r2SCAN run on PdAuF6 [P21/c] finished: magnitude of ms(Au) with SOC = 0.49 Bohr magnetons